Computed values

With DFT-HSE06, we obtain for Na-site Gd in NaBr·2H2O in P2_1/c (remark: further charges may be stable; 4f levels left out) a double donor level (2+/1+) above E_v of 4.21 eV, a double donor level (2+/1+) below E_c of 1.53 eV, a donor level (1+/0) above E_v of 5.42 eV and a donor level (1+/0) below E_c of 0.32 eV.

With r2SCAN+rVV10, we obtain for GdSbTe3 in R3m an energy barrier for interlayer sliding of 3.67 meV Å⁻².